Simulation summary

BiRuO3 (R3m) / PBE / conventional cell volume (hexagonal axes): 201.6 Å³ / number of formula units Z: 3
ScAu (Pm-3m) / BEEF-vdW / conventional cell volume: 40.16 Å³ / number of atoms in the cell: 2
GeSi₂O₆ (C2) / PBEsol / conventional cell volume (Z = 2): 235.5 Å³
NaNCSe (R3m) / WC / conventional cell volume (hexagonal axes): 260.9 Å³ / number of formula units Z: 3
Sc₂HfZr (Pmm2) / r2SCAN / conventional cell volume (4 atoms): 94.96 Å³
Fe₃Co₄Ge (P4/mmm) / r2SCAN / conventional cell volume (Z = 1): 92.40 Å³
La₃Mg₄Y (P4/mmm) / SevenNet-l3i5 (machine-learned potential) / conventional cell volume (8 atoms): 242.0 Å³
Be3MgSeTe3 (R3m) / GFN1-xTB (tight binding) / conventional cell volume (hexagonal axes, Z = 3): 522.8 Å³
HfFe₄P₁₂ (Im3̄) / r2SCAN / conventional cell volume (34 atoms): 458.7 Å³
AgInGeTe₄ (I4̄) / MS-B86bl / conventional cell volume: 493.5 Å³ / number of atoms in the cell: 14
A15 Nb3Al (Pm-3n) / PBE / conventional cell volume (Z = 2): 140.2 Å³ / volume per atom: 17.53 Å³
Ti₃RhCo₈ (P2/m) / r²SCAN+rVV10 (remark: doubtful) / conventional cell volume: 141.7 Å³ / number of atoms in the cell: 12
Sc₂InAlO₆ (R3) / MACE-MPA-0+D3(BJ) (machine-learned potential) / conventional cell volume (hexagonal axes): 335.3 Å³ / number of atoms in the cell: 30
Pd₄CdGa (P1) / PBEsol / conventional cell volume (Z = 1): 91.28 Å³
Na₃Cr₄O₁₂ (P1) / r²SCAN+U / conventional cell volume: 272.8 Å³ / number of atoms in the cell: 19
SrB₆ (Pm3̄m) / r2SCAN / conventional cell volume: 73.65 Å³ / number of atoms in the cell: 7 / volume per atom: 10.52 Å³